Calculated properties

r2SCAN+U run on NaHg2TiF6 (space group C2, monoclinic) finished: unit cell volume = 357.6 Å³, number of atoms in the cell = 20
GGA-PBE run on SmCoIn3 (space group P4/mmm, tetragonal) finished: unit cell volume (Z = 3) = 327.9 Å³, volume per atom = 21.86 Å³
LAK run on TiSiO4 (space group C2221, orthorhombic) finished: unit cell volume (24 atoms) = 496.2 Å³
r2SCAN+rVV10 run on LaPdBr (space group P-3m1) finished: unit cell volume = 175.4 Å³, number of atoms in the cell = 6
BEEF-vdW run on rock-salt VN (space group Fm-3m) finished: unit cell volume (8 atoms) = 70.72 Å³, volume per atom = 8.840 Å³
LAK run on Cs2MgGe3Se8 (space group P212121, orthorhombic) finished: unit cell volume = 1855 Å³, number of atoms in the cell = 56
r²SCAN run on Nb2AlGa (space group Fdd2) finished: unit cell volume (32 atoms) = 532.5 Å³
PBE+D3(BJ) run on TaPtS4 (space group P2/m, monoclinic) finished: unit cell volume = 114.5 Å³, number of atoms in the cell = 6